DFT results

| crystal | symmetry | theory | result |
|---|---|---|---|
| Hf$_3$GeO$_8$ | I$\bar{4}$2m | r²SCAN | depth of the self-trapped electron's level 2.57 eV; electron self-trapping energy 0.90 eV; self-trapping energy of an electron on a metal or metalloid 0.90 eV |
| orthorhombic Ba$_2$SiO$_4$ | Pnma | r²SCAN | depth of the self-trapped electron's level 1.40 eV; electron self-trapping energy 0.21 eV |